{"formula": "SnSiF6", "sg": "R-3m", "xc": "G₀W₀@r2SCAN, before the exciton", "calculated G₀W₀ quasiparticle gap (excitonic effects neglected) [eV]": 8.42}